With PBEsol, we obtain for Nb2HfCN2 in I4/mmm a volume of the conventional unit cell (12 atoms) of 132.0 Å³.
Calculations on TiO2 (titania) in P63/mmc with PBE yield a unit cell volume of 549.4 Å³ and a number of atoms in the cell of 18.
With WC, we obtain for CsCl-type ZrRu a cell volume of 33.93 Å³, a number of formula units Z of 1 and a volume per atom of 16.96 Å³.
Calculations on ordered LiGa1.5Al0.5AsTe2 in Cm with r²SCAN+rVV10 yield a volume of the unit cell of 622.6 Å³ and a number of atoms in the cell of 24.
Calculations on Ta6Mo in C2/m with r2SCAN yield a conventional cell volume of 246.8 Å³ and a number of formula units Z of 2.
Calculations on NaBa2WO4N in P4mm with r2SCAN yield a volume of the unit cell of 141.1 Å³ and a number of atoms in the cell of 9.
With MS2, we obtain for ScTa2Ga4 in I4/mmm a volume of the unit cell of 237.7 Å³ and a number of atoms in the cell of 14.
With SevenNet-0 (machine-learned potential), we obtain for MnTe (manganese(II) telluride) in R-3m a cell volume V (hexagonal axes, 6 atoms) of 143.4 Å³.
Calculations on ordered Si0.5Ge0.25Sn0.25 in P3m1 with PET-OMat-S (machine-learned potential) yield a unit cell volume of 98.89 Å³ and a number of atoms in the cell of 4.
Calculations on Ti2MoPt in Fm-3m with PBEsol yield a volume of the conventional unit cell of 239.5 Å³ and a number of formula units Z of 4.
Calculations on RbAg5 in P6/mmm with PBEsol yield a unit cell volume (Z = 1) of 129.7 Å³ and a volume per atom of 21.61 Å³.
With r²SCANh, we obtain for delafossite LuAgO2 in R-3m a unit cell volume (hexagonal axes, 12 atoms) of 187.1 Å³ and a volume per atom of 15.59 Å³.